First-principles data

r2SCAN+rVV10 gives CsRuO₃F₃ (R3) a total magnetic moment of 0.00 μB per formula unit.
r²SCAN gives NaLiWO4 (Imma) a magnetic moment of 0.00 μB per formula unit.
r²SCAN predicts that Ti2BO (Pmmm) has a magnetic moment of 0.00 μB/formula unit.
r2SCAN+U+rVV10 predicts that Fe₂WO₆ (Pbcn) has a net magnetic moment of 0.00 μB/formula unit.
LDA predicts that Zr₅Sn₄ (P6₃/mcm) has a net moment per formula unit of 0.00 μB.
r²SCAN gives AlIrO₃ (P2₁/c) (remark: the magnetic order is undecided) a total spin moment of 0.06 μB/formula unit.
r²SCAN predicts that NpB2C (R-3m) (remark: other calculations of this phase find no net moment) has a total magnetic moment per formula unit of 3.14 μB.
r²SCAN gives W₅Mn₄Ru (P4/mmm) (remark: the magnetic order is undecided) a total spin moment of 0.00 μB per formula unit.
LDA gives SrMoFeP₂ (I-4m2) (remark: doubtful: it relaxed to a cell whose proportions differ from the given one's by over 8%; another spin order may be lower) a magnetic moment per formula unit of 1.61 μB.
r2SCAN+rVV10 gives Zr₂Ge₂SiTe (Cmcm) a magnetic moment of 0.00 μB per formula unit.
r²SCAN predicts that Ti5NiN (C2/m) (remark: the magnetic order is undecided) has a net magnetisation of 0.83 μB per formula unit.
r2SCAN+rVV10 predicts that tricalcium aluminate (I4/mmm) has a total spin moment of 0.00 μB/formula unit.
r2SCAN+rVV10 predicts that CsPSO₆ (P1) has a net magnetic moment of 0.00 μB per formula unit.
r2SCAN+rVV10 predicts that Mg₃CdSb₈ (C222) has a magnetic moment of 0.00 μB/formula unit.
r²SCAN gives SrCuScF₆ (P4mm) (remark: the magnetic order is undecided) a magnetic moment of 0.40 μB/formula unit.
r²SCAN gives K₂ZnMn₂O₆ (C222₁) (remark: another spin order may be lower) a net magnetisation of 6.01 μB per formula unit.
r²SCAN predicts that LiLaMg₂ (F-43m) has a total magnetic moment per formula unit of 0.00 μB.
r2SCAN+rVV10 predicts that CaBi2O4 (P42/mbc) has a total magnetic moment per formula unit of 0.00 μB.
r2SCAN+U predicts that CuCo₄O₅ (C2/m) has a net moment per formula unit of 0.00 μB.
PBEsol predicts that double perovskite Ba₂CaIrO₆ (remark: doubtful; other calculations of this phase find no net moment) has a total spin moment per formula unit of 2.51 μB.
r2SCAN+rVV10 gives strontium hypophosphite (C2/c) a net magnetic moment of 0.00 μB/formula unit.
r2SCAN+U gives MgMnB₂O₅ (P-1) a magnetic moment per formula unit of 0.00 μB.
PBE+D2 predicts that RhCu (Pmma) (remark: another spin order may be lower) has a net moment of 0.56 μB/formula unit.
r²SCAN gives barium oxide (P4/nmm) a magnetic moment per formula unit of 0.00 μB.